Simulation summary

GeSe$_3$Tl$_2$ (space group P$\bar{1}$) by HSEsol -> magnetic moment 0.00 μB per formula unit
HgC$_2$H$_6$ (space group Pnnm) by r2SCAN+D3 -> magnetic moment 0.00 μB/formula unit
AuNiPt$_4$ (space group P4/mmm) by r2SCAN -> total spin moment 2.10 μB per formula unit
gadolinium(II) chloride (space group R3m) by r2SCAN+rVV10 -> net moment 8.00 μB/formula unit